Simulation summary

Task: estimate the r²SCAN result for MoSi in P4/nmm.
Answer: Re(ε) at 633 nm 9.1 and imaginary part of the dielectric constant at a wavelength of 633 nm 30

Task: estimate the r²SCAN result for MgSn3 in Pm-3m, no. 221.
Answer: Re(ε) at 633 nm -35 and imaginary part of the dielectric constant at a wavelength of 633 nm 13

Q: What does r²SCAN give for ScPdIn in P-62m, no. 189?
A: The Re(ε) at 633 nm is -6.4 and the imaginary part of the dielectric constant at a wavelength of 633 nm is 25.

Task: estimate the r²SCAN result for Sc3Ru2 in I4/mmm, no. 139.
Answer: Re(ε) at 633 nm 0.36 and imaginary part of the dielectric constant at a wavelength of 633 nm 17